With r²SCAN, we obtain for CuIrS2 [P21/m] a unit-cell volume (Z = 2) of 146.4 Å³.
With r²SCAN, we obtain for manganese disilicide [I4/mmm] a unit-cell volume of 69.78 Å³ and a number of formula units Z of 2.
With r2SCAN+D4, we obtain for TeI2Br [P-421m] a unit-cell volume (Z = 4) of 694.4 Å³ and a volume per atom of 43.40 Å³.
With HSE, we obtain for magnesium diiodide [P42/mnm] a unit-cell volume of 211.7 Å³, a number of atoms in the cell of 6 and a volume per atom of 35.29 Å³.
With r²SCAN, we obtain for CaIrO4 [P21] a unit-cell volume of 146.8 Å³ and a number of formula units Z of 2.
With r²SCAN, we obtain for lithium aluminium oxide [R-3m] a unit-cell volume (hexagonal axes) of 116.5 Å³ and a number of atoms in the cell of 12.
With r²SCAN, we obtain for Zr4TiZnSb2 [I4/mcm] a unit-cell volume of 656.6 Å³ and a number of atoms in the cell of 32.
Calculations on Mg4Pt4Zn3In [P-43m] with HISS yield a unit-cell volume of 232.4 Å³, a number of formula units Z of 1 and a volume per atom of 19.37 Å³.
With r²SCAN, we obtain for AgZnInSe3 [Cm] a unit-cell volume of 314.2 Å³ and a number of atoms in the cell of 12.
Calculations on CdAlSbTe [R3m] with LDA yield a unit-cell volume (hexagonal axes) of 365.8 Å³, a number of formula units Z of 3 and a volume per atom of 30.49 Å³.
With r²SCAN, we obtain for CaCu2Sn2 [C2/m] a unit-cell volume of 211.2 Å³ and a number of atoms in the cell of 10.
Calculations on WMo2Tc [Fm-3m] with r²SCAN yield a unit-cell volume (16 atoms) of 246.2 Å³ and a volume per atom of 15.39 Å³.
Calculations on InFeTa2O8 [Cm] with MACE-MPA-0 (machine-learned potential) yield a unit-cell volume of 336.4 Å³ and a number of formula units Z of 2.
With LDA, we obtain for modderite (cobalt monoarsenide) a unit-cell volume of 100.9 Å³ and a number of atoms in the cell of 8.
Calculations on MoNi2Al [P4/mmm] with r²SCAN yield a unit-cell volume (Z = 1) of 49.06 Å³.
Calculations on Rb2RhInH6 [Fm-3m] with HSE yield a unit-cell volume (40 atoms) of 602.4 Å³ and a volume per atom of 15.06 Å³.
Calculations on Nb2CSi [R-3m] with GGA-PBE yield a unit-cell volume (hexagonal axes) of 171.1 Å³ and a number of formula units Z of 3.
With r2SCAN+rVV10, we obtain for Hf2Zr3P2Te4 [R-3m] a unit-cell volume (hexagonal axes) of 769.2 Å³, a number of formula units Z of 3 and a volume per atom of 23.31 Å³.
With GGA-PBEsol, we obtain for ScInO3 [R32] a unit-cell volume (hexagonal axes) of 366.4 Å³ and a number of formula units Z of 6.
With r²SCAN, we obtain for Ti2Fe2GaC3 [P63/mmc] a unit-cell volume (16 atoms) of 167.0 Å³.
Calculations on Ba3Sr2CaSi2Cl4 [C2] with GGA-PBEsol (remark: doubtful: it relaxed to a cell whose proportions differ from the given one's by over 8%) yield a unit-cell volume of 755.0 Å³ and a number of formula units Z of 2.
With r²SCAN, we obtain for TiSi3 [P4/nmm] a unit-cell volume of 118.5 Å³ and a number of formula units Z of 2.
Calculations on Hf3Pb2C2 [P-3m1] with r²SCAN yield a unit-cell volume of 135.5 Å³ and a number of atoms in the cell of 7.
Calculations on Cu2InGaSe4 [Ama2] with MACE-MPA-0 (machine-learned potential) yield a unit-cell volume of 769.7 Å³, a number of formula units Z of 4 and a volume per atom of 24.05 Å³.